DFT results

Within GAM, Bi2WO6 [Aea2, no. 41] ((001) plane strained biaxially by -1.5%) is found to have a hole effective mass m_h* harmonically averaged over directions of 4.417 m₀.